DFT results

According to HSE06 with spin–orbit coupling, conduction-band electrons in Be1 Se4 Zn3 (P-43m) has a maximum power factor per unit relaxation time (PF/τ) at 300 K of 1.6 ×10¹⁰ W/(m K² s), a maximum power factor per unit relaxation time (PF/τ) at 600 K of 4.5 ×10¹⁰ W/(m K² s) and a maximum power factor per unit relaxation time (PF/τ) at 900 K of 8.0 ×10¹⁰ W/(m K² s).

According to r²SCAN, B1 Zr1 (R-3m) has an average volume per atom of 14 Å^3/atom.

According to r²SCAN+U, O32 Pb1 Sr3 V12 (C2/m) has an average volume per atom of 14 Å^3/atom.

At the r²SCAN with HSE06 band edges level, F_O in M-HoTaO4 (8f site at (0.16, 0.29, 0.66), most favorable growth conditions for the defect) shows a formation energy at the VBM for charge state +1 of -3.42 eV, a formation energy at the VBM for charge state 0 of 0.96 eV and a formation energy at the VBM for charge state -1 of 6.33 eV.

According to r²SCAN with HSE06 band edges, Cr_Ga in monoclinic GaAlO3 has an E(3+/2+) - E_VBM of 0.17 eV, an E_CBM - E(3+/2+) of 4.97 eV, an E(2+/1+) - E_VBM of 1.00 eV, an E_CBM - E(2+/1+) of 4.14 eV, an E(1+/0) - E_VBM of 2.84 eV and an E_CBM - E(1+/0) of 2.30 eV.

At the r²SCAN+U+rVV10 level, CsMnTiBr6 (C2) shows an energy above the convex hull of 53 meV per atom and a density of 3.65 g/cm³.

At the r²SCAN+rVV10 level, cubic BaTe(100) grown on tetragonal Ba2HfS4(001) shows a work of separation W_sep of 0.876 J/m², a minimum atom–atom distance between film and substrate of 3.10 angstrom and an interface dipole (ID) of 0.657 eV.

At the r²SCAN+rVV10 level, Ba2 Bi1 Mg1 Se5 (Cmc2_1) shows a Mg quadrupolar coupling constant CQ (absolute value) of 8.85 MHz and a maximum magnesium nuclear quadrupole resonance (NQR) frequency of 2.66 MHz.

At the r²SCAN level, O4 Pb1 Pt2 (P-1) shows an elastic tensor component C11 of 145 GPa, an elastic tensor component C12 of 73.9 GPa, an elastic tensor component C13 of 56.0 GPa, an elastic tensor component C22 of 246 GPa, an elastic tensor component C23 of 81.2 GPa and an elastic tensor component C33 of 210 GPa.

At the r²SCAN level, Ga (Cmcm) shows an elastic tensor component C44 of 32.6 GPa, an elastic tensor component C55 of 4.8 GPa and an elastic tensor component C66 of 42.0 GPa.

According to r²SCAN+rVV10, Pm-3m MgAu(110) on C2/c Y2GeO5(20-1) has a minimum atom–atom distance between film and substrate of 2.00 angstrom and an interface dipole (ID) of 0.97 eV.

At the r²SCAN level, Ga2 Ge1 Pd1 Sr1 (Cmcm) shows a strontium electric field gradient (Vzz) of -2.09 ×10²¹ V/m², an asymmetry parameter of the electric field gradient at Sr of 0.29, a Sr quadrupolar coupling constant CQ (absolute value) of 15.4 MHz, a maximum strontium nuclear quadrupole resonance (NQR) frequency of 2.56 MHz, a palladium electric field gradient (Vzz) of 5.89 ×10²¹ V/m² and an asymmetry parameter of the electric field gradient at Pd of 0.03.

At the r²SCAN level, Ba4CuO4 (Cm) shows a density of 5.80 g/cm³, an energy above the lowest-energy combination of other phases of 157 meV per atom and an atomisation energy per atom of 4.90 eV/atom.

At the r²SCAN level, Nb4TaCN4 (P-6m2) shows a N(E) within ~0.2 eV of EF of 0.285 states/eV per atom.

According to r²SCAN, Fe1 Ga2 Se4 (P-42m) has a selenium electric field gradient (Vzz) of -21.3 ×10²¹ V/m² and an asymmetry parameter of the electric field gradient at Se of 0.58.

According to r²SCAN+rVV10 with HSE06 band edges, a tetragonal Mo3B2(100) contact to orthorhombic AgCu2PS4(110) (remark: this method failed a lab check: a barrier's change between two metals on one substrate) has an n-type barrier height of 1.90 eV and a p-type barrier height of 0.60 eV.

At the PBEsol, with HSE06's band energies level, Al2 Mg1 Te4 (I-4) shows a hole mobility weighted by the density-of-states effective mass to the power 3/2 of 87 cm² V⁻¹ s⁻¹ and an ab-plane hole mobility μh for tetragonal, trigonal or hexagonal symmetry of 50 cm² V⁻¹ s⁻¹.

At the r²SCAN+U level, Co3 Cs2 F12 Pb1 (P-1) shows an electron occupation of the 3d subshell per cobalt atom of 6.8, a Co 3d-band center vs. VBM (occupied states) of -4.85 eV, an electron occupation of the 2p subshell per fluorine atom of 5.7 and a F 2p-band center vs. VBM (occupied states) of -4.04 eV.

At the r²SCAN+U level, Co1 O8 P2 Sr1 Zn1 (P-1) shows a largest sphere-integrated spin magnetisation of 2.60 μB.

At the r²SCAN+U level, Zn3Fe8GaO16 (Pm) shows an elastic tensor component C44 of 93.6 GPa, an elastic tensor component C55 of 89.2 GPa, an elastic tensor component C66 of 53.6 GPa, an elastic tensor component C15 of -0.7 GPa, an elastic tensor component C25 of -0.9 GPa and an elastic tensor component C35 of -3.2 GPa.

According to r²SCAN+rVV10, Cl4 P1 Rb1 (C2/m) has an energy above the convex hull of 60 meV per atom, an atomisation energy per atom of 2.89 eV/atom and a density of 2.25 g/cm³.

According to r²SCAN, Au4 Bi1 Sb1 (Amm2) has a bismuth electric field gradient (Vzz) of -12.1 ×10²¹ V/m², an asymmetry parameter of the electric field gradient at Bi of 0.21, a Bi quadrupolar coupling constant CQ (absolute value) of 124 MHz, a maximum bismuth nuclear quadrupole resonance (NQR) frequency of 20.5 MHz, an antimony electric field gradient (Vzz) of 5.87 ×10²¹ V/m² and an asymmetry parameter of the electric field gradient at Sb of 0.58.

At the strained cells' stresses (r²SCAN+rVV10) level, Bi1 Ge2 In1 Te6 (R3) (temperature: 900, bands: hse06, carriers: electrons, doping: 19) shows a longitudinal modulus used as AMSET input of 44 GPa.

According to PBEsol, Al2 Br1 Cu1 S3 (Cm) (remark: doubtful) has a direction-averaged hole mass mh (harmonic mean) of 1.276 mₑ.

At the r²SCAN level, ordered Hf0.25Zr0.75Co (Pmmm) shows a bulk modulus K of 137 GPa.

According to Boltzmann equation in r²SCAN, with Ge's mass set to 118.7, Cd1 Cu2 Ge1 S3 Se1 (Cm) (temperature: 300, mass of: Ge, mass: 118.7) has a Tr(κph)/3 at T = 300 K from the phonon Boltzmann equation at the r2SCAN level, with one atomic species assigned a different mass of 4.83 W m⁻¹ K⁻¹, a phonon thermal conductivity κph in the highest-κ direction at 300 K, from the Boltzmann equation with r2SCAN and a modified mass for one element of 5.57 W m⁻¹ K⁻¹, a κ_lat along the lowest-conductivity axis (T = 300 K, BTE, r²SCAN, mass of one atomic species changed) of 3.90 W m⁻¹ K⁻¹, a κ_lat anisotropy ratio (max/min) at 300 K from the r2SCAN phonon BTE with mass substitution on a single element of 1.43, an isotopically pure average lattice thermal conductivity at 300 K (r2SCAN, BTE, one element's mass changed) of 4.87 W m⁻¹ K⁻¹ and a mean relative phonon linewidth at 300 K (BTE, r2SCAN, one element's mass changed) of 3.09 %.

At the r²SCAN level, PdAg14Au (Amm2) shows a DOS at the Fermi level (SOC included) of 0.30 per eV per atom.

According to r²SCAN, MgZn3F8 (Cm) has an average QTAIM charge of Mg of 1.80 e, an average QTAIM charge of Zn of 1.53 e and an average QTAIM charge of F of -0.80 e.

At the HSE06 with spin–orbit coupling level, In0.125Ga0.875As0.6875P0.3125/Ge, (110) orientation, at the in-plane lattice constant of Ge shows a valence band lineup (In0.125Ga0.875As0.6875P0.3125 measured from Ge) of -0.679 eV, a calculated Eg(In0.125Ga0.875As0.6875P0.3125) of 1.434 eV and a calculated Eg(Ge) of 0.716 eV.

At the r²SCAN level, K1 O3 Pd1 Sm1 (C2/m) shows a density-of-states mass of conduction electrons of 3.2 mₑ, an effective density of states in the conduction band at 300 K of 1.4e+20 per cm³, an energy difference between the first and second conduction bands of 0.11 eV, a valence-band hole effective mass of 2.6 mₑ, a DOS effective mass m*_DOS (holes) of 12 mₑ and a valence band effective density of states Nv at 300 K of 1e+21 per cm³.

According to r²SCAN+U+rVV10, Cl6 Co1 Pt1 (C2/c) has a formation energy from the elements of -0.8 eV/atom.

According to r²SCAN with spin–orbit coupling, conduction-band electrons in Ge3 Pt1 Sr1 (I4mm) (remark: The undoped crystal's own electrons and holes change the coefficient by 10 μV/K or more up to 10²¹ per cm³ at 300 K, up to 10²¹ at 600 K and up to 10²¹ at 900 K, and the second set's often at heavier doping and lower temperature too. Those values hang on the overlap, and on giving electrons and holes the same relaxation time. HSE06 gives these bands no gap) has a maximum power factor per unit relaxation time (PF/τ) at 300 K of 1.0 ×10¹⁰ W/(m K² s), a maximum power factor per unit relaxation time (PF/τ) at 600 K of 3.2 ×10¹⁰ W/(m K² s) and a maximum power factor per unit relaxation time (PF/τ) at 900 K of 5.9 ×10¹⁰ W/(m K² s).